{"compound": "Ba2CaV2O8", "space_group": "R-3m, #166", "method": "PET-OMat-S+D3(BJ) (machine-learned potential)", "lowest zone-center optical phonon frequency (negative if imaginary) [cm⁻¹]": -124.3}
{"compound": "Ga2BiSbSe4Te2", "space_group": "Cm, #8", "method": "r2SCAN+D3(BJ)", "lowest zone-center optical phonon frequency (negative if imaginary) [cm⁻¹]": 23.64}
{"compound": "SrSiO3", "space_group": "Pm-3m", "system": "at 10 GPa", "method": "SG4", "lowest zone-center optical phonon frequency (negative if imaginary) [cm⁻¹]": 267.6, "⟨ε∞⟩": 3.940, "polarization-averaged long-wavelength refractive index": 1.985, "signed birefringence (nε − nω)": 0.000, "lab value": "SrSiO3 (monoclinic) at ambient pressure: refractive index 1.599 (at 589 nm, smaller of two listed indices)"}
{"compound": "AuCoS2", "space_group": "P63/mmc", "method": "HSE06 hybrid DFT", "lowest zone-center optical phonon frequency (negative if imaginary) [cm⁻¹]": 43.72}